DFT results

Ni4Y2As3P (P-4m2, No. 115); r2SCAN; imaginary part of the dielectric constant due to interband transitions at 3 eV 12; imaginary part of the dielectric constant due to interband transitions at 5 eV 9.3